Simulation summary

At the GFN1-xTB (tight binding) level, V3WCN2 (Imm2, orthorhombic) (+2.4% equibiaxial strain in (010)) shows an energy relative to the unstrained structure of 17.84 meV/atom and an average in-plane stress (tensile positive) of 11.48 GPa. According to LDA, InVO4 (Cmcm) (-0.8% uniaxial strain along [100]) has an energy relative to the unstrained structure of 0.383 meV/atom and a uniaxial stress σ (positive in tension) of -1.152 GPa. According to PBEsol, RbCdClBr2 (P21/m) (+1.5% biaxial strain in the (001) plane) has an energy relative to the unstrained structure of 0.905 meV/atom and an average in-plane stress (tensile positive) of 0.297 GPa. According to PET-OMAD-S (machine-learned potential), In2Al2NP3 (Pmm2) (+1.5% uniaxial strain along [010]) has an energy relative to the unstrained structure of 1.809 meV/atom and a uniaxial stress σ (positive in tension) of 1.844 GPa. According to vdW-DF2, Sc2ZnSb4 (P-4m2) (-0.8% biaxial strain in the (001) plane) (remark: doubtful) has an energy relative to the unstrained structure of 0.979 meV/atom. According to r2SCAN, RbK2TlBr4 (P2/m, monoclinic) (+3.6% biaxial strain in (001), no Poisson relaxation) has an energy relative to the unstrained structure of 9.726 meV/atom and an average in-plane stress (tensile positive) of 1.061 GPa. According to PBEsol, La2NbAsO8 (I-4m2, tetragonal) (+2% equibiaxial strain in (100)) has an energy relative to the unstrained structure of 9.821 meV/atom and an average in-plane stress (tensile positive) of 4.838 GPa. According to LDA, Zr3SeS5 (R3, rhombohedral) (+0.5% equibiaxial strain in (0001)) has an energy relative to the unstrained structure of 0.562 meV/atom and an average in-plane stress (tensile positive) of 0.832 GPa. At the SCAN+rVV10 level, ZrTaSTe3 (P3m1, trigonal) (-1.5% equibiaxial strain in (0001)) (remark: doubtful) shows an energy relative to the unstrained structure of 3.924 meV/atom. According to r2SCAN, LiCu3TiTe4 (P-43m) (+3% biaxial strain in the (111) plane) has an energy relative to the unstrained structure of 8.926 meV/atom and an average in-plane stress (tensile positive) of 1.863 GPa. At the PET-OMat-S+D3(BJ) (machine-learned potential) level, 3R-MoS2 (R3m, rhombohedral) (under +2.4% shear between [1-100] and [0001]) shows an energy relative to the unstrained structure of 0.473 meV/atom and a τ_shear of 0.370 GPa. According to MS-PBEl, Na3Ag2AuF6 (C2/m, monoclinic) (-0.8% equibiaxial strain in (001)) has an energy relative to the unstrained structure of 0.534 meV/atom and an average in-plane stress (tensile positive) of -0.300 GPa. At the HSE06 level, Ti3TaNb2W3Al3 (Imm2, orthorhombic) (-1% equibiaxial strain in (001)) shows an energy relative to the unstrained structure of 2.285 meV/atom and an average in-plane stress (tensile positive) of -2.181 GPa. At the EAM (force field) level, Ti4FeAu3 (P4/mmm, tetragonal) (-1.5% equibiaxial strain in (110)) shows an energy relative to the unstrained structure of 2.465 meV/atom and an average in-plane stress (tensile positive) of -1.611 GPa. At the r2SCAN level, InGa3PAs3 (R3m, rhombohedral) (+3% uniaxial strain parallel to [1-100]) shows an energy relative to the unstrained structure of 7.051 meV/atom and a uniaxial stress σ (positive in tension) of 3.196 GPa. According to SevenNet-0 (machine-learned potential), Ti5Nb (Amm2, orthorhombic) ([001] axis strained by -3%, remaining dimensions unchanged) (remark: doubtful) has an energy relative to the unstrained structure of 6.327 meV/atom and a uniaxial stress σ (positive in tension) of -3.961 GPa.